| Crystal | Space group | Case | Functional | Remark | Result |
|---|---|---|---|---|---|
| monoclinic hafnium oxide | - | (Sn_Hf–C_O) defect complex | HSE06 hybrid DFT | the host may rearrange around C_O–Sn_Hf(+6); C_O–Sn_Hf(+6) may not be converged; the host may rearrange around C_O(+6); C_O(+6) may not be converged | binding energy of the complex for (C_O–Sn_Hf)^+6 formed from C_O^+6 + Sn_Hf^0 (energy released on pairing) -0.45 eV |
| HZO (HfZrO4) | #7 | (Sc_Hf–Al_Zr) defect complex, an ordered alloy | r2SCAN meta-GGA | Al_Zr–Sc_Hf can rearrange into a lower defect | binding energy of the complex for (Al_Zr–Sc_Hf)^-2 formed from Al_Zr^-1 + Sc_Hf^-1 (energy released on pairing) -0.08 eV |
| alpha-alumina | #167 | (H_i–Hf_Al) defect complex | HSE06 hybrid DFT | - | binding energy of the complex for EF at the VBM (energy released on pairing) -0.26 eV; binding energy of the complex for EF at midgap (energy released on pairing) -0.26 eV; binding energy of the complex for neutral defects (energy released on pairing) 4.01 eV |
| α-quartz silica | #154 | (P_Si–Ge_Si) defect complex | HSE06 hybrid DFT | - | binding energy of the complex for (Ge_Si–P_Si)^+1 formed from Ge_Si^0 + P_Si^+1 (energy released on pairing) 0.08 eV |
| bixbyite In2O3 | Ia-3 | Zr on In's site next to a vacancy of O | HSE06 hybrid DFT | - | binding energy of the complex for Fermi level at the host's own trapped hole's level (energy released on pairing) -1.00 eV; binding energy of the complex for EF at midgap (energy released on pairing) -1.00 eV; binding energy of the complex for EF at the CBM (energy released on pairing) -0.57 eV; binding energy of the complex for neutral defects (energy released on pairing) -0.57 eV |